Computed values

We ran r2SCAN on YCo2Ga2 (space group I4/mmm) and found that its net spin moment is 0.00 μB/atom.
We ran r2SCAN on Ni2Pd9Cu (space group No. 123) and found that its net spin moment is 0.39 μB/atom.
When Sr2PuZrN4 (space group No. 10) is calculated with r2SCAN, the net spin moment is 0.50 μB/atom.
We ran r2SCAN on Pb2TiO4 (space group No. 135) and found that its net spin moment is 0.00 μB/atom.
When BaLa3Ga4 (space group Pmm2) is calculated with r2SCAN+rVV10, the net spin moment is 0.00 μB/atom.
We ran r2SCAN on Mn4Pt15Zn (space group P4/mmm) and found that its net spin moment is 0.91 μB/atom.
We ran r2SCAN on lithium indium sulfide (space group No. 141) and found that its net spin moment is 0.00 μB/atom.
When MnZn2Ga2P4 (space group No. 8) is calculated with r2SCAN+rVV10, the net spin moment is 0.00 μB/atom.
When CrCu5 (space group No. 65) is calculated with LDA (remark: not the ground state), the net spin moment is 0.60 μB/atom.
When WFe2 (space group No. 194) is calculated with r2SCAN, the net spin moment is 1.73 μB/atom.
We ran r2SCAN+U on ferric oxyhydroxide (space group No. 2) and found that its net spin moment is 0.00 μB/atom.
We ran r2SCAN+rVV10 on rhombohedral BiAlO3 and found that its net spin moment is 0.00 μB/atom.